First-principles data

According to r2SCAN meta-GGA, a chemically disordered alloy of In₅.₃₃₃Sc₀.₆₆₇WO₁₂ [R-3] has a mean first-shell distance R for In–O pairs of 2.19 Å and a mean first-shell distance R for Sc–O pairs of 2.15 Å.

According to r²SCAN+rVV10, a random alloy of Sn0.619Pt0.381Se2 [P-3m1] has a mean first-shell distance R for Sn–Se pairs of 2.70 Å and a mean first-shell distance R for Pt–Se pairs of 2.52 Å.

According to r2SCAN meta-GGA, a chemically disordered alloy of B₀.₉₂₃Al₀.₀₇₇As [F-43m] has a mean first-shell distance R for B–As pairs of 2.09 Å and a mean first-shell distance R for Al–As pairs of 2.33 Å.

At the r²SCAN+rVV10 level, a chemically disordered alloy of Sn(Se₀.₇₄₀₅Te₀.₂₅₉₅)₂ [P-3m1] shows a mean first-shell distance R for Sn–Se pairs of 2.73 Å and a mean first-shell distance R for Sn–Te pairs of 2.91 Å.

At the r2SCAN meta-GGA level, a chemically disordered alloy of Ge₀.₇₂₂Si₂.₂₇₈N₄ [P6₃/m] shows a mean first-shell distance R for Ge–N pairs of 1.83 Å and a mean first-shell distance R for Si–N pairs of 1.74 Å.

At the r2SCAN meta-GGA level, a chemically disordered alloy of BaZr₀.₇Si₀.₃(PO₄)₂ [C2/m] shows a mean first-shell distance R for Zr–O pairs of 2.07 Å and a mean first-shell distance R for Si–O pairs of 1.79 Å.

According to r²SCAN+rVV10, a chemically disordered alloy of CuGa(Te₀.₃₇₅S₀.₆₂₅)₂ [I-42d] has a mean first-shell distance R for Cu–Te pairs of 2.55 Å, a mean first-shell distance R for Cu–S pairs of 2.31 Å, a mean first-shell distance R for Ga–Te pairs of 2.58 Å and a mean first-shell distance R for Ga–S pairs of 2.33 Å.

According to r2SCAN meta-GGA, a random alloy of Cu1.917Ag1.083PSe4 [Pmn21] has a mean first-shell distance R for Cu–Se pairs of 2.42 Å and a mean first-shell distance R for Ag–Se pairs of 2.64 Å.

According to r2SCAN meta-GGA, a chemically disordered alloy of Zn₀.₁₂₅Mg₀.₈₇₅GeP₂ [I-42d] has a mean first-shell distance R for Zn–P pairs of 2.41 Å and a mean first-shell distance R for Mg–P pairs of 2.53 Å.

According to r2SCAN meta-GGA, a chemically disordered alloy of Zn₀.₁₂₅Mg₀.₈₇₅Al₂O₄ [Fd-3m] has a mean first-shell distance R for Zn–O pairs of 1.95 Å and a mean first-shell distance R for Mg–O pairs of 1.94 Å.

At the r2SCAN meta-GGA level, a chemically disordered alloy of V₀.₂₃₃Ni₀.₇₆₇B [Cmcm] shows a mean first-shell distance R for V–B pairs of 2.19 Å and a mean first-shell distance R for Ni–B pairs of 2.17 Å.

According to r²SCAN+U, a chemically disordered alloy of Ni₂Si₀.₇₅Fe₀.₂₅O₄ [Fd-3m] has a mean first-shell distance R for Si–O pairs of 1.66 Å and a mean first-shell distance R for Fe–O pairs of 1.90 Å.

At the r²SCAN+U level, a chemically disordered alloy of (Fe₀.₁₂₅In₀.₈₇₅)₂O₃ [R-3c] shows a mean first-shell distance R for Fe–O pairs of 2.09 Å and a mean first-shell distance R for In–O pairs of 2.19 Å.

At the r2SCAN meta-GGA level, a random alloy of Zr2Si0.75Rh0.25 [I4/mcm] shows a mean first-shell distance R for Zr–Si pairs of 2.82 Å, a mean first-shell distance R for Zr–Rh pairs of 2.83 Å, a mean nearest-neighbour Si–Si distance of 2.68 Å, a mean first-shell distance R for Si–Rh pairs of 2.68 Å and a mean nearest-neighbour Rh–Rh distance of 2.64 Å.

According to r²SCAN+rVV10, a chemically disordered alloy of InAlP (In content 24.6%) [F-43m] has a mean first-shell distance R for In–P pairs of 2.52 Å and a mean first-shell distance R for Al–P pairs of 2.38 Å.

At the r²SCAN+rVV10 level, a chemically disordered alloy of Hf₀.₄₈₁Zr₀.₅₁₉Se₂ [P-3m1] shows a mean first-shell distance R for Hf–Se pairs of 2.67 Å and a mean first-shell distance R for Zr–Se pairs of 2.69 Å.